Task: estimate the r2SCAN result for MgZrRhTl (space group No. 216).
Answer: net magnetic moment 0.00 μB/formula unit